{"formula": "Na4In3AlTe8", "sg": "P-4", "xc": "Meep, on r²SCAN+rVV10 with the gap of HSE06", "extinction ratio of the wire-grid polariser at a wavelength of 248 nm [dB]": 54.2, "optical transmission through the wire-grid polarizer (WGP) at 248 nm [%]": 41}